{"formula": "monoclinic PaSnS₄", "sg": "C2/m", "xc": "r2SCAN+rVV10", "convex hull distance ΔE_hull [meV atom⁻¹]": 123, "cohesive energy Ec [eV per atom]": 4.90, "DOS(EF) [per eV per atom]": 0.47, "bare electronic specific heat coefficient γ [mJ/(mol K²)]": 6.66, "density [g/cm^3]": 5.10, "formation energy per atom including spin-orbit coupling [eV per atom]": -1.139}